Calculations on Cu2GeTe3 (copper germanium telluride) [Imm2, No. 44] with r²SCAN+rVV10 yield a magnetic moment per formula unit of 0.00 μB.
With r2SCAN, we obtain for MoCr2B4 [Immm] a magnetic moment per formula unit of 0.00 μB.
With r2SCAN, we obtain for V2FeIr3 [Cmmm] (remark: doubtful; another spin order may be lower) a magnetic moment per formula unit of 0.75 μB.
With r2SCAN, we obtain for Fe3Ni [Cmmm, No. 65] a magnetic moment per formula unit of 8.85 μB.
With r2SCAN, we obtain for CaPdAl2 [Cmcm, No. 63] a magnetic moment per formula unit of 0.00 μB.
With PBEsol, we obtain for Sm2Rh6BC [Fm-3m, No. 225] (remark: another spin order may be lower) a magnetic moment per formula unit of 9.82 μB.
With r2SCAN, we obtain for W17InP2 [P4/mmm, No. 123] a magnetic moment per formula unit of 0.00 μB.
Calculations on IBr2Cl [P21/m, No. 11] with rev-vdW-DF2 yield a magnetic moment per formula unit of 0.00 μB.
With r2SCAN, we obtain for BaLa2Ga2As4 [C2/c, No. 15] a magnetic moment per formula unit of 0.00 μB.
With r2SCAN, we obtain for RbRh2P2 [I4/mmm, No. 139] a magnetic moment per formula unit of 0.00 μB.
With r2SCAN, we obtain for FeGa2Se4 [P-42m, No. 111] a magnetic moment per formula unit of 0.00 μB.
Calculations on MnPd7 [I4/mmm] with mBEEF yield a magnetic moment per formula unit of 0.00 μB.
Calculations on MgMnP [P4/nmm, No. 129] with r2SCAN (remark: other calculations of this phase find no net moment) yield a magnetic moment per formula unit of 2.44 μB.
With r²SCAN+D4, we obtain for GeSe (germanium selenide) [R-3m, No. 166] a magnetic moment per formula unit of 0.00 μB.
With HSE06, we obtain for CaLa7Y24O48 [R-3] a magnetic moment per formula unit of 0.00 μB.
With LDA, we obtain for Rh4Fe [R-3m, No. 166] (remark: another spin order may be lower) a magnetic moment per formula unit of 2.54 μB.
With r²SCAN+U, we obtain for K2Fe2Sn3O10 [R3, No. 146] a magnetic moment per formula unit of 0.00 μB.
With r2SCAN, we obtain for Ni3Zn [P4/mmm] (remark: another spin order may be lower) a magnetic moment per formula unit of 1.61 μB.
Calculations on CrFe2As6 [P2/m] with r2SCAN yield a magnetic moment per formula unit of 0.00 μB.
Calculations on Sr4CdSi [P21/m, No. 11] with r2SCAN yield a magnetic moment per formula unit of 0.00 μB.
With r2SCAN, we obtain for Co2NiB [Pnma, No. 62] a magnetic moment per formula unit of 3.29 μB.
With PBEsol, we obtain for CeLaZn4 [Imm2, No. 44] a magnetic moment per formula unit of 0.35 μB.
Calculations on zincochromite (zinc chromite) with LAK (remark: in its own antiferromagnetic order) yield a magnetic moment per formula unit of 0.00 μB.
Calculations on BaScCo4P4 [P4/mmm, No. 123] with r2SCAN (remark: the magnetic order is undecided) yield a magnetic moment per formula unit of 2.55 μB.